| crystal | space group | method | result |
|---|---|---|---|
| CuIr2Sc3 | P4/mmm, no. 123 | DFT (r2SCAN) | DOS(EF) (with SOC) 0.40 per eV per atom; cohesive energy with SOC 5.62 eV/atom |
| CuPbAg2Br6 | P1, no. 1 | r²SCAN+U+rVV10 | DOS(EF) (with SOC) 0.33 per eV per atom |
| PbCe2H2 | I4/mmm, no. 139 | DFT (r2SCAN) | DOS(EF) (with SOC) 0.26 per eV per atom |
| IrPbLi2Cl8 | P2/m, no. 10 | DFT (r2SCAN) | DOS(EF) (with SOC) 0.35 per eV per atom |
| PtCa3Ge3 | C2/m, no. 12 | DFT (r2SCAN) | DOS(EF) (with SOC) 0.26 per eV per atom |
| Ir5Ta4 | I4/mmm, no. 139 | DFT (r2SCAN) | DOS(EF) (with SOC) 0.61 per eV per atom; cohesive energy with SOC 7.54 eV/atom |
| Pt9PdSc2 | P4/mmm, no. 123 | DFT (r2SCAN) | DOS(EF) (with SOC) 0.95 per eV per atom |
| SnGa2Mn2 | C2/m, no. 12 | DFT (r2SCAN) | DOS(EF) (with SOC) 0.34 per eV per atom |
| SnTl2CdPo4 | I-42m, no. 121 | r²SCAN+rVV10 | DOS(EF) (with SOC) 0.012 per eV per atom |
| TaFe2Pd | P4/mmm | DFT (r2SCAN) | DOS(EF) (with SOC) 0.47 per eV per atom |
| ZnIrLa | Pnma, no. 62 | DFT (r2SCAN) | DOS(EF) (with SOC) 0.47 per eV per atom; cohesive energy with SOC 4.55 eV/atom |
| Bi3Pd2Ca3 | Cmcm, no. 63 | r²SCAN+rVV10 | DOS(EF) (with SOC) 0.28 per eV per atom |
| BiSnSc4N | Cmcm, no. 63 | DFT (r2SCAN) | DOS(EF) (with SOC) 0.47 per eV per atom |
| GaY4SbN | Cmcm, no. 63 | DFT (r2SCAN) | DOS(EF) (with SOC) 0.57 per eV per atom |
| RhFe4Hf | F-43m, no. 216 | DFT (r2SCAN) | DOS(EF) (with SOC) 0.69 per eV per atom; cohesive energy with SOC 5.17 eV/atom |
| PtRuNiV | Pmmm, no. 47 | DFT (r2SCAN) | DOS(EF) (with SOC) 0.61 per eV per atom; cohesive energy with SOC 5.45 eV/atom |
| Sn3Ga2 | R-3c, no. 167 | DFT (r2SCAN) | DOS(EF) (with SOC) 0.54 per eV per atom |
| Ir3CoY2 | R-3m, no. 166 | DFT (r2SCAN) | DOS(EF) (with SOC) 0.61 per eV per atom; cohesive energy with SOC 6.07 eV/atom |
| Y2RuSnSi | C2/m | DFT (r2SCAN) | DOS(EF) (with SOC) 0.52 per eV per atom |
| NbFeSn2 | I4mm | DFT (r2SCAN) | DOS(EF) (with SOC) 0.54 per eV per atom |
| Ta4C2PS | P-6m2, no. 187 | DFT (r2SCAN) | DOS(EF) (with SOC) 0.31 per eV per atom; cohesive energy with SOC 7.26 eV/atom |
| Ir2RhSc3 | P4/mmm, no. 123 | DFT (r2SCAN) | DOS(EF) (with SOC) 0.21 per eV per atom; cohesive energy with SOC 6.10 eV/atom |
| Ag5Sn | C2/m | DFT (r2SCAN) | DOS(EF) (with SOC) 0.24 per eV per atom |
| Ir4Ho3Ge13 | Pm-3n, no. 223 | DFT (r2SCAN) | DOS(EF) (with SOC) 0.33 per eV per atom |